Computed values

Hg(HF2)2 (space group Fddd)
functional: r2SCAN shifted to the HSE06 gap
onset of direct absorption at 1 per μm: 5.54 eV
theoretical onset above band gap: 0.78 eV
onset of direct absorption at 10 per μm: 6.22 eV
direct absorption at 589 nm: 0.00 per μm
efficiency of an ideal solar cell 0.5 μm thick by direct absorption: 0.0 %